Computed values

| Compound | Space group | Case | Theory | Remark | Result |
|---|---|---|---|---|---|
| monoclinic Nb2TaSiGe5 | C2, #5 | ε_biax = +1.2% in the (001) plane | PET-OMat-S (machine-learned potential) | - | strain energy 3.644 meV atom⁻¹; mean in-plane stress σ∥ (positive = tensile) 2.971 GPa |
| alpha-PbO2 | Pbcn | - | r2SCAN | - | N(EF) with SOC 0.02 per eV per atom |
| monoclinic intermetallic AlGa11 | Cm, #8 | - | PBEsol | - | ΔEf 0.1 eV per atom |
| trigonal CdTiTeO6 | P312, #149 | - | MACE-MPA-0 (machine-learned potential) | - | K0 111 GPa |
| (100) tetragonal ordered CdSe0.8Te0.2 surface | I-4, #82 | 19.5 Å thin film | r2SCAN | - | surface energy 0.6 J m⁻² |
| orthorhombic bismuth indium ruthenium oxide (BiIn2RuO8) | Cmmm, #65 | - | r2SCAN | - | hole mass along the a-axis 3.9 m_e; hole mass along the b-axis 5.6 m_e; c-axis hole mass mh,c 31 m_e |
| beta-AgVO3 | Cm | - | r2SCAN | signs depend on the cell's orientation | r11 Pockels coefficient 0.14 pm/V; r13 Pockels coefficient -0.05 pm/V; r53 Pockels coefficient -0.04 pm/V; r23 Pockels coefficient -0.04 pm/V |
| tetragonal palladium copper gallium arsenide (Pd4CuGaAs) | P4/mmm, #123 | - | r2SCAN | - | DOS(EF) 0.39 per eV per atom |
| tetragonal intermetallic CaGa2Al6 | P4/mmm, #123 | - | r2SCAN | - | Ga 4s orbital occupancy per atom 1.1; normalized first moment of the occupied Ga 4s projected density of states about EF -6.85 eV; Ga 4p orbital occupancy per atom 2.6; normalized first moment of the occupied Ga 4p projected density of states about EF -3.22 eV; Al 3p orbital occupancy per atom 2.1; normalized first moment of the occupied Al 3p projected density of states about EF -4.30 eV |
| cubic barium bismuth oxide (Ba3Bi4O12) | Im-3m, #229 | - | r2SCAN | - | single-crystal elastic constant C11 251 GPa; single-crystal elastic constant C12 57.2 GPa; single-crystal elastic constant C44 61.4 GPa |
| orthorhombic intermetallic MoIr2 | Pnma, #62 | - | r2SCAN | - | G 200 GPa; elastic modulus (E) 503 GPa; lateral contraction ratio ν 0.26; ρ_calc 18.3 g cm⁻³; modulus of hydrostatic compression 350 GPa; Ranganathan–Ostoja-Starzewski anisotropy index 0.02 |
| monoclinic rubidium magnesium iodide (Rb2Mg3I8) | C2/m, #12 | - | r²SCAN+rVV10 | - | energy above the ground-state hull 47 meV atom⁻¹; E_coh per atom 2.78 eV per atom; ρ_calc 3.91 g cm⁻³; SOC-corrected formation energy -1.320 eV per atom |
| tetragonal Ba2Zn3Sb2O2 | I4/mmm, #139 | - | r2SCAN | - | ε2^inter(0.5 eV) 1.5; ε2^inter(0.75 eV) 1.1; ε2^inter(1 eV) 0.85; ε2^inter(1.25 eV) 1.2; ε2^inter(1.5 eV) 1.5; ε2^inter(2 eV) 2.4 |
| La3ZnSn | C2/m | - | r2SCAN | - | R at λ = 450 nm 56 %; R at λ = 550 nm 58 %; R at λ = 633 nm 57 %; R at λ = 650 nm 58 % |
| rhombohedral ordered Mg0.75Cd0.25Te0.25S0.75 | R3m, #160 | -1% axial strain in the [11-20] direction | HSE06 | - | calculated Eg^dir 2.599 eV |
| orthorhombic intermetallic Hf2Ni2Cu | Immm, #71 | - | r2SCAN | - | PDOS(EF) of hafnium 5d orbitals per eV per atom of Hf 1.00; PDOS(EF) of nickel 3d orbitals per eV per atom of Ni 0.33; PDOS(EF) of copper 3d orbitals per eV per atom of Cu 0.12 |